DFT results

Within PBE, Al₃Ga₃WO₁₂ in R3, #146 is found to have a unit-cell volume (hexagonal axes, 57 atoms) of 562.1 Å³.
Within MACE-MPA-0 (machine-learned potential), SrCaCo₄GaB₃ in C2, #5 is found to have a unit-cell volume of 283.6 Å³, a number of formula units Z of 2 and a volume per atom of 14.18 Å³.
Zr2Al3C4 in P63/mmc was studied in PBEsol, where its unit-cell volume equals 213.4 Å³ and its number of atoms in the cell equals 18.
Within PBEsol, Zr₂V₂B₃ in C2/m, #12 is found to have a unit-cell volume (14 atoms) of 186.6 Å³.
EuCo₂Ge₂ in I4/mmm, #139 was studied in HSEsol, where its unit-cell volume (10 atoms) equals 161.4 Å³ and its volume per atom equals 16.14 Å³.
Within r²SCAN, Ti2Nb3C in P-1 is found to have a unit-cell volume of 559.8 Å³ and a number of formula units Z of 6.
vacancy-ordered double perovskite Cs₂TeI₆ was studied in SevenNet-l3i5 (machine-learned potential), where its unit-cell volume equals 1775 Å³ and its number of atoms in the cell equals 36.
Within PET-MAD-S 1.6 (machine-learned potential), Nb4WMo3 in P4/mmm is found to have a unit-cell volume of 135.2 Å³ and a number of formula units Z of 1.
Sb₂AsTe in C2/m, #12 was studied in r²SCAN, where its unit-cell volume equals 892.0 Å³ and its number of formula units Z equals 8.
Within PET-OMAD-S (machine-learned potential), ScAl₂ in P6/mmm, #191 is found to have a unit-cell volume (Z = 1) of 53.58 Å³ and a volume per atom of 17.86 Å³.
Within r²SCAN, Li₄Ba₃Cu₂Ge₂SiS₁₂ in C2, #5 is found to have a unit-cell volume of 1072 Å³ and a number of formula units Z of 2.
Within WC, MnSi2 in P4/mmm is found to have a unit-cell volume (3 atoms) of 38.38 Å³ and a volume per atom of 12.79 Å³.
Within PW91, Ca₂ScNbO₆ in P4/mmm, #123 is found to have a unit-cell volume of 132.9 Å³ and a number of atoms in the cell of 10.
Within PBEsol+D3(BJ), AgCuSn in I4/mmm, #139 is found to have a unit-cell volume (12 atoms) of 204.1 Å³.
Within r²SCAN+U, Ni₂In₂O₅ in P1̄, #2 is found to have a unit-cell volume (27 atoms) of 304.0 Å³.
Within r²SCAN, Zr4Pt3NiGe4 in R3m is found to have a unit-cell volume (hexagonal axes) of 680.6 Å³, a number of atoms in the cell of 36 and a volume per atom of 18.91 Å³.